* Zr2FeMnY2Ca2O12 (Cc): r2SCAN meta-GGA mass density 5.11 g cm⁻³, energy above the lowest-energy combination of other phases 48 meV atom⁻¹, E_coh per atom 6.50 eV per atom
* La2O (P4/mmm): r2SCAN meta-GGA vibrational free energy at 50 K 26 meV atom⁻¹, vibrational free energy at 100 K 20 meV atom⁻¹, vibrational free energy at 200 K -5 meV atom⁻¹, vibrational free energy at 298 K -40 meV atom⁻¹, vibrational free energy at 600 K -193 meV atom⁻¹, vibrational free energy at 1000 K -455 meV atom⁻¹
* ScV4Si3 (Amm2): r2SCAN meta-GGA magnetisation μ0M 0.013 T, spin polarisation P(EF) -15 %
* Ga6Cs2Ge3S14 (P-3m1): r2SCAN+rVV10 EFG Vzz (Cs) 4.98 ×10²¹ V/m², electric field gradient asymmetry η at the cesium nucleus 0.00, magnitude of CQ(Cs) 0.413 MHz, highest NQR transition frequency for Cs 0.088 MHz, EFG Vzz (Ga) 3.50 ×10²¹ V/m², electric field gradient asymmetry η at the gallium nucleus 0.09
* Al0.867B0.133N (P63mc), random alloy: HSE06 hybrid DFT theoretical band gap Eg 5.76 eV
* GaAgSc2 (Fm-3m), neutral carbon interstitial (C_i), 32-atom supercell, elemental reference states: vdW-DF (remark: doubtful: it includes the strain energy of another functional's geometry) formation energy 0.42 eV
* C14H10BrN3O3 (P1): r2SCAN+rVV10 EFG Vzz (Br) 73.9 ×10²¹ V/m², electric field gradient asymmetry η at the bromine nucleus 0.12, magnitude of CQ(Br) 552 MHz, highest NQR transition frequency for Br 277 MHz
* Co4MoHf (F-43m): r2SCAN meta-GGA avg. Bader charge (Hf) 1.55 e, avg. Bader charge (Mo) 0.12 e, avg. Bader charge (Co) -0.42 e
* AlRh3La2 (R-3m): MACE-MPA-0 (machine-learned potential) elastic stiffness constant C44 22.58 GPa, ν_VRH 0.346, speed of sound (longitudinal, polycrystalline) 4.304 km s⁻¹, transverse elastic wave velocity in the polycrystal 2.087 km s⁻¹, Debye temperature from elastic constants 259.4 K
* SnCrPtO6 (P42nm), T/K = 300: r2SCAN meta-GGA median mean free path (MFP) of heat-conducting phonons 97 nm, median velocity of the phonons responsible for heat conduction 3.5 km s⁻¹, thermal-conductivity-weighted median phonon lifetime 24 ps
* InZn2Au6 (C2/m): r2SCAN meta-GGA ħω_p (intraband, unscreened) 7.13 eV, smallest principal Drude plasma energy ħω_p 6.27 eV, −ε′/ε″ (633 nm) 1.0, solar absorptivity of the opaque material 23 %, daylight transmittance of a 10 nm film 26 %, hyperbolic window width 0.00 eV
* Ga4Pd5Ba2 (Fmmm): r2SCAN meta-GGA real relative permittivity (n² − k²) at 633 nm -7.0, imaginary permittivity ε″ at 633 nm 12
* Rh2SrGe2 (I4/mmm): r2SCAN meta-GGA EFG Vzz (Sr) -5.18 ×10²¹ V/m², electric field gradient asymmetry η at the strontium nucleus 0.00, magnitude of CQ(Sr) 38.2 MHz, highest NQR transition frequency for Sr 6.36 MHz, EFG Vzz (Rh) -0.80 ×10²¹ V/m², electric field gradient asymmetry η at the rhodium nucleus 0.00
* Y4Ti3GeO14 (R-3m), Zr on Y's site, site 3a at 0 0 0, in the growth that favours it most: r2SCAN with HSE06 band edges (remark: further charges may be stable) defect formation energy at mid-gap -0.12 eV
* MnCuKCl5 (C2/c): r2SCAN+U+rVV10 chlorine 3p occupation number per atom 5.6, chlorine 3p band centre (filled states only, valence band top at zero) -2.77 eV
* GaF3 (gallium trifluoride) (R-3c), (11-20)-oriented surface, outermost layer 2 F, subsurface F, from the bulk band edges: r2SCAN meta-GGA VBM depth below vacuum 12.35 eV